Computed values

Mg2NiCuGa4 (Amm2)
functional: DFT-r2SCAN
EFG tensor eigenvalue V_zz for Ni: 1.13 ×10²¹ V/m²
Ni quadrupolar asymmetry parameter η_Q: 0.89
size of the Ni NMR quadrupolar coupling C_Q: 4.42 MHz
highest ν_NQR(Ni): 2.48 MHz
EFG tensor eigenvalue V_zz for Cu: -1.20 ×10²¹ V/m²
Cu quadrupolar asymmetry parameter η_Q: 0.73

YGa4Al (Pmma)
functional: DFT-r2SCAN
EFG tensor eigenvalue V_zz for Y: -1.04 ×10²¹ V/m²
Y quadrupolar asymmetry parameter η_Q: 0.39
EFG tensor eigenvalue V_zz for Al: 1.52 ×10²¹ V/m²
Al quadrupolar asymmetry parameter η_Q: 0.97
size of the Al NMR quadrupolar coupling C_Q: 5.40 MHz
highest ν_NQR(Al): 1.43 MHz

BaBi2Se4 (Cmcm)
functional: r2SCAN+rVV10
EFG tensor eigenvalue V_zz for Ba: 7.38 ×10²¹ V/m²
Ba quadrupolar asymmetry parameter η_Q: 0.03
size of the Ba NMR quadrupolar coupling C_Q: 42.1 MHz
highest ν_NQR(Ba): 21.1 MHz
EFG tensor eigenvalue V_zz for Bi: -13.9 ×10²¹ V/m²
Bi quadrupolar asymmetry parameter η_Q: 0.09

Zr3CBi (Cmmm)
functional: DFT-r2SCAN
EFG tensor eigenvalue V_zz for C: 0.23 ×10²¹ V/m²
C quadrupolar asymmetry parameter η_Q: 0.08

Rb8AuI4Cl3 (R-3m)
functional: r2SCAN+rVV10
EFG tensor eigenvalue V_zz for Cl: -0.80 ×10²¹ V/m²
Cl quadrupolar asymmetry parameter η_Q: 0.41
size of the Cl NMR quadrupolar coupling C_Q: 1.58 MHz
highest ν_NQR(Cl): 0.813 MHz

IrBiSb (P21/c)
functional: DFT-r2SCAN
EFG tensor eigenvalue V_zz for Bi: -23.9 ×10²¹ V/m²
Bi quadrupolar asymmetry parameter η_Q: 0.74
size of the Bi NMR quadrupolar coupling C_Q: 244 MHz
highest ν_NQR(Bi): 38.8 MHz
EFG tensor eigenvalue V_zz for Sb: -19.1 ×10²¹ V/m²
Sb quadrupolar asymmetry parameter η_Q: 0.49

Bi4FeS7 (C2/m)
functional: DFT-r2SCAN
EFG tensor eigenvalue V_zz for Fe: 10.5 ×10²¹ V/m²
Fe quadrupolar asymmetry parameter η_Q: 0.02

BaAgGa2 (R-3m)
functional: DFT-r2SCAN
EFG tensor eigenvalue V_zz for Ga: 1.14 ×10²¹ V/m²
Ga quadrupolar asymmetry parameter η_Q: 0.00
size of the Ga NMR quadrupolar coupling C_Q: 4.71 MHz
highest ν_NQR(Ga): 2.36 MHz

Ti6C3ON2 (C2/m)
functional: DFT-r2SCAN
EFG tensor eigenvalue V_zz for O: -0.35 ×10²¹ V/m²
O quadrupolar asymmetry parameter η_Q: 0.38
size of the O NMR quadrupolar coupling C_Q: 0.215 MHz
highest ν_NQR(O): 0.063 MHz
EFG tensor eigenvalue V_zz for N: -0.29 ×10²¹ V/m²
N quadrupolar asymmetry parameter η_Q: 0.87

YCu2Te3 (C2/m)
functional: r2SCAN+rVV10
EFG tensor eigenvalue V_zz for Y: -3.14 ×10²¹ V/m²
Y quadrupolar asymmetry parameter η_Q: 0.09

MnCoB3 (Cmcm)
functional: DFT-r2SCAN
EFG tensor eigenvalue V_zz for Mn: 1.93 ×10²¹ V/m²
Mn quadrupolar asymmetry parameter η_Q: 0.19
size of the Mn NMR quadrupolar coupling C_Q: 15.4 MHz
highest ν_NQR(Mn): 4.59 MHz
EFG tensor eigenvalue V_zz for Co: 1.12 ×10²¹ V/m²
Co quadrupolar asymmetry parameter η_Q: 0.89

C16H15N3O2S (P-1)
functional: r2SCAN+rVV10
EFG tensor eigenvalue V_zz for S: 2.98 ×10²¹ V/m²
S quadrupolar asymmetry parameter η_Q: 0.10
size of the S NMR quadrupolar coupling C_Q: 5.00 MHz
highest ν_NQR(S): 2.50 MHz

LaNi2Al10 (Cmcm)
functional: DFT-r2SCAN
EFG tensor eigenvalue V_zz for Ni: -1.34 ×10²¹ V/m²
Ni quadrupolar asymmetry parameter η_Q: 0.59
size of the Ni NMR quadrupolar coupling C_Q: 5.25 MHz
highest ν_NQR(Ni): 2.77 MHz

CuAgIn (Pnma)
functional: DFT-r2SCAN
EFG tensor eigenvalue V_zz for In: 5.26 ×10²¹ V/m²
In quadrupolar asymmetry parameter η_Q: 0.59
size of the In NMR quadrupolar coupling C_Q: 98.3 MHz
highest ν_NQR(In): 15.9 MHz

K2TlFeF6 (P2_1/c)
functional: r2SCAN+U
EFG tensor eigenvalue V_zz for Fe: 0.60 ×10²¹ V/m²
Fe quadrupolar asymmetry parameter η_Q: 0.11

RbAuI6 (P-1)
functional: r2SCAN+rVV10
EFG tensor eigenvalue V_zz for Rb: -2.95 ×10²¹ V/m²
Rb quadrupolar asymmetry parameter η_Q: 0.51
size of the Rb NMR quadrupolar coupling C_Q: 9.53 MHz
highest ν_NQR(Rb): 4.97 MHz